Computed values

Tl2NiInF6 [Fm-3m] was studied in hybrid DFT (HSE06), where its sizes of the largest moments within atomic spheres (Ni) equals 1.70 μB and its sizes of the largest moments within atomic spheres (In) equals 0.18 μB. Within hybrid DFT (HSE06), Y on Hf's site next to a vacancy of O in monoclinic HfO2 [P21/c] (remark: the host may rearrange around Y_Hf(+1)) is found to have a binding energy (positive if they attract) (Fermi level at the host's own trapped hole's level) of 0.27 eV. MoB/Si (100) was studied in DFT (r2SCAN), where its interface energy equals 1.71 J/m². V3Mn2Rh [P4/mmm] was studied in r²SCAN with spin–orbit coupling, where its orbital moments (spins along a, Rh) equals 0.031 μB. sulfoapatite Ba₁₀P₆O₂₄S was studied in hybrid DFT (HSE06), where its calculated least direct gap equals 4.25 eV. A vacant oxygen site (Va_O) in MoSr₃O₆ [No. 14] was studied in DD-RSH-CAM (remark: further charges may be stable; From another starting structure this defect rearranged the whole cell, so a lower form exists, its energies are upper limits, and its levels may be wrong), where its transition level above valence band (+2/+1) equals 3.65 eV and its transition level below conduction band (+2/+1) equals 1.29 eV. Within r²SCAN with HSE06 band edges, nitrogen on the oxygen site (N_O) in Ag₂VO₆As [No. 2] (most favourable growth environment for this defect, position 2i, (x, y, z) = (0.4, 0.62, 0.31)) is found to have a formation energy with Fermi level at valence band top (charge -1) of 5.11 eV. Fm-3m Cu(100) on I4/mmm Ba4As2O(001) was studied in r²SCAN+rVV10 (remark: this method failed a lab check: work of separation), where its work of separation equals 1.01 J/m².